Computed values

Within MS2, SrBaPCl (P3m1) is found to have a cell volume V of 145.5 Å³ and a number of formula units Z of 1.